DFT results

LiAg3Cl4 (C2/m), (100) surface, 6.4 Å film by LDA (VWN) (remark: doubtful: it includes the strain energy of another functional's geometry) => surface energy 0.28 J/m2
ScB6S4 (R-3), (01-12) surface by r2SCAN meta-GGA => surface energy 0.87 J/m2